At the HSE06 level, a Si_{Ga} center in Ga2GeSe [I-42d] shows a (1+/0) CTL above the VBM of 1.20 eV and a (1+/0) CTL below the CBM of 0.00 eV.
According to r²SCAN+SOC, low-temperature WLa2O6 has a valence-band spin splitting Δ_v of 18 meV, a linear spin-splitting coefficient for holes of 0.07 eV Å, a CB spin splitting of 10 meV and a conduction-band spin-splitting constant α of 0.10 eV Å.